Simulation summary

Na2ClF (space group P4/mmm) / PET-OMat-S (machine-learned potential) (remark: doubtful: the cell and its end members may not have kept one structure) / mixing energy relative to NaCl and NaF in the Fm-3m structure: 120.8 meV/atom